Ca$_{2}$AuCu (space group Amm2)
functional: LAK
remark: doubtful: it includes the strain energy of another functional's geometry
formation energy: -0.48 eV/atom

tetragonal Mn$_{2}$Sb
functional: GGA-PBE
formation energy: 0.06 eV/atom
expt.: formation enthalpy = -7.8 kcal/mol (298 K)

C$_{2}$H$_{6}$N$_{4}$S$_{2}$ (space group C2/c)
functional: r2SCAN+rVV10
formation energy: -0.13 eV/atom

Mg4RhPd2Ag (space group R-3m)
functional: r²SCAN
formation energy: -0.54 eV/atom

rock-salt ZrN (space group Fm-3m)
functional: HSE06+D3
formation energy: -2.02 eV/atom
expt.: formation enthalpy = -87 kcal/mol (298 K)

Na$_{3}$VS$_{3}$Se (space group R3m)
functional: r²SCAN
formation energy: -1.16 eV/atom

θ-CuAl$_{2}$
functional: r²SCAN
formation energy: -0.16 eV/atom
expt.: formation enthalpy = -9.75 kcal/mol, or -0.141 eV/atom (298 K)

KInPu$_{2}$Cl$_{8}$ (space group P2/m)
functional: r2SCAN+U
formation energy: -2.13 eV/atom